1. lanthanum indium sulfide LaInS2 in R-3m: DD-r2SCANH with spin-orbit coupling E_g^dir − E_g (DD-r2SCANH) 0.56 eV
2. lead thorium oxide Pb2ThO4 in I4/mmm: DD-r2SCANH with spin-orbit coupling E_g^dir − E_g (DD-r2SCANH) 0.17 eV
3. barium lutetium oxide Ba2Lu2O5 in Pbam: DD-r2SCANH with spin-orbit coupling E_g^dir − E_g (DD-r2SCANH) 0.18 eV
4. strontium calcium fluoride Sr2CaF6 in P3112: DD-r2SCANH with spin-orbit coupling E_g^dir − E_g (DD-r2SCANH) 0.10 eV
5. LaTeCl in Pnma: DD-r2SCANH with spin-orbit coupling E_g^dir − E_g (DD-r2SCANH) 0.00 eV
6. Cs2AgSbCl6 double perovskite in Fm-3m: DD-r2SCANH with spin-orbit coupling E_g^dir − E_g (DD-r2SCANH) 1.07 eV
7. rubidium platinum selenide Rb2PtSe2 in Immm: DD-r2SCANH with spin-orbit coupling E_g^dir − E_g (DD-r2SCANH) 0.54 eV
8. sodium lutetium oxide NaLuO2 in R-3m: DD-r2SCANH with spin-orbit coupling E_g^dir − E_g (DD-r2SCANH) 0.00 eV